1. cubic CoSrKH₆ in #216: GGA-PBE density 2.90 g/cm³, cohesive energy 2.73 eV/atom
2. TiMnNi2Sb2 in I-42d: GGA-PBE density 7.33 g/cm³, energy above competing phases -47 meV/atom, cohesive energy 4.40 eV/atom
3. rhombohedral FeBaO₃ in #160: r²SCAN+U density 6.08 g/cm³; vs expt.: FeBaO3 (perovskite type): density 6.303 g/cm³ (X-ray cell volume)
4. Cu2S in P4212: r²SCAN+rVV10 density 5.42 g/cm³, energy above competing phases 51 meV/atom, cohesive energy 3.95 eV/atom, states at Fermi level 0.03 per eV per atom; vs expt.: Cu2S (chalcocite, P21/c): density 5.8 g/cm³; Cu2S (phase not stated): cohesive energy 3.55 eV per atom (heats of formation)